Calculated properties

Compound	Symmetry	Functional	Remark	Result
BaAg2SnSe2S2	C2	r2SCAN+rVV10 and r2SCAN	signs depend on the cell's orientation	piezoelectric coefficient d14 0.3 pC/N; piezoelectric coefficient d16 -8.5 pC/N; piezoelectric coefficient d21 -7.2 pC/N; piezoelectric coefficient d22 3.6 pC/N; piezoelectric coefficient d23 2.6 pC/N; piezoelectric coefficient d25 -1.5 pC/N
Y6NiSi2S14	P3	r2SCAN and PBEsol+U	signs depend on the cell's orientation	piezoelectric coefficient d11 0.1 pC/N; piezoelectric coefficient d14 0.1 pC/N; piezoelectric coefficient d15 5.5 pC/N; piezoelectric coefficient d22 0.7 pC/N; piezoelectric coefficient d31 26.5 pC/N; piezoelectric coefficient d33 -66.1 pC/N
HgZnS2	Pna21	r²SCAN	signs depend on the cell's orientation	piezoelectric coefficient d15 12.7 pC/N; piezoelectric coefficient d24 11.8 pC/N; piezoelectric coefficient d31 3.6 pC/N; piezoelectric coefficient d32 4.4 pC/N; piezoelectric coefficient d33 -6.7 pC/N
Sr3Cr2HfO9	C2	r2SCAN+U and HSE06	signs depend on the cell's orientation	piezoelectric coefficient d34 -1.6 pC/N; piezoelectric coefficient d36 2.3 pC/N
Fe2ScSnO6	P1	r2SCAN+U and HSE06	signs depend on the cell's orientation	piezoelectric coefficient d21 -0.8 pC/N; piezoelectric coefficient d22 1.2 pC/N; piezoelectric coefficient d23 -0.3 pC/N; piezoelectric coefficient d24 -5.0 pC/N; piezoelectric coefficient d25 0.6 pC/N; piezoelectric coefficient d26 -1.4 pC/N
ordered In0.25Al0.75P	P-43m	r²SCAN	signs depend on the cell's orientation	piezoelectric coefficient d14 0.2 pC/N